At the r2SCAN+rVV10 with HSE06 band edges level, an iodine dopant on a tellurium site in sulvanite-type Cu3VTe4 [#215] (growth conditions giving the lowest defect formation energy) (remark: further charges may be stable) shows a formation energy in the +1 charge state with the Fermi level at the valence band maximum of 0.86 eV and a formation energy in the 0 charge state with the Fermi level at the valence band maximum of 1.27 eV.